Within HSE, C7H9NO2 [P-1] is found to have a calculated Eg (direct) of 4.77 eV and a calculated band gap with SOC of 4.77 eV. The (Sc_Hf + Si_Hf) complex in HfZrO4 [Pc] (ordered alloy) was studied in r²SCAN, where its binding energy of the complex for Sc_Hf^1- + Si_Hf^1+ → (Sc_Hf–Si_Hf)^0 (positive = bound) equals 0.33 eV and its binding energy of the complex for Sc_Hf^1- + Si_Hf^0 → (Sc_Hf–Si_Hf)^1- (positive = bound) equals 0.13 eV. Within r2SCAN+U+rVV10, Zn2MnBr6 [Ibam] is found to have an average on-site plus induced spin moment μs per Mn of 5 μ_B. Mg3Pt4Al7 [C2/m] was studied in r²SCAN, where its DOS at the Fermi level (SOC included) equals 0.31 per eV per atom and its cohesive energy per atom with spin-orbit coupling (SOC) equals 4.37 eV/atom. KNa2AuO2 [Pnnm] was studied in AMSET (on r2SCAN's bands), where its μe in the photodiode equals 2.7 cm²/(V s) and its μp in the photodiode equals 0.2 cm²/(V s). In experiments on KMg3AlSi3O10(OH)2 (phlogopite, C2/m), the density is 2.86 g/cm³ (given as specific gravity). Within r²SCAN, KMg3AlSi3O10(OH)2 [P1] is found to have an E_above_hull of 0.0 meV atom⁻¹, a cohesive energy of 5.64 eV/atom and a volumetric mass density of 2.77 g cm⁻³. Ag2PdF8 [C2/m] was studied in r²SCAN, where its VB1–VB2 splitting in the spin channel of the VBM equals 0.00 eV. Sr2CaAlSi2 [Ibam] was studied in r²SCAN, where its Al–Si nearest-neighbor distance equals 2.61 Å, its Ca–Si nearest-neighbor distance equals 3.01 Å and its Sr–Si nearest-neighbor distance equals 3.14 Å. hexagonal TaSi2(10-10)/monoclinic Cu2SiSe3(010) was studied in r2SCAN+rVV10, where its shortest film–substrate distance equals 2.28 Å and its potential step due to the interface dipole equals -1.07 eV. Within r²SCAN, Ga2SiSe [I-42d] (at 300 K) is found to have a single-grain lattice thermal conductivity κl (a axis, 100 nm grain) of 5.9 W m⁻¹ K⁻¹, a lattice thermal conductivity κL of an individual 100 nm crystallite along the b axis of 5.9 W m⁻¹ K⁻¹ and a single-grain lattice thermal conductivity κl (c axis, 100 nm grain) of 5.0 W m⁻¹ K⁻¹. V2MoCo [P4/mmm] was studied in r²SCAN, where its ħω_p equals 4.65 eV, its r.m.s. Fermi speed equals 4.06 ×10⁵ m/s, its λ × ρ0 equals 11.1 ×10⁻¹⁶ Ω m², its smallest intraband plasma frequency equals 4.51 eV, its max. plasma freq. equals 4.92 eV and its resistivity–mean free path product along the best axis equals 9.92 ×10⁻¹⁶ Ω m². Ce2Te4O11 [C2/c] was studied in r2SCAN+U, where its E_above_hull equals 0.0 meV atom⁻¹ and its volumetric mass density equals 5.98 g cm⁻³.